Computed values

crystal; space group; case; functional; result
Lu2Co(SO4)2(TeO3)2; P-1, triclinic; at 300 K; r2SCAN+U; "lattice thermal conductivity 2.2 W/(m K); isotopically pure lattice thermal conductivity 2.2 W/(m K); lattice thermal conductivity in 100 nm grains 1.6 W/(m K); lattice thermal diffusivity 1.1 mm²/s; isochoric heat capacity 2.07 MJ/(m³ K); heat capacity weighted anharmonic linewidth percent of frequency 2.8"
TiN(100) on InSe(0001) (P6_3/mmc); -; -; r2SCAN+rVV10; "shortest distance across 3.01 Å; interface dipole -1.33 eV"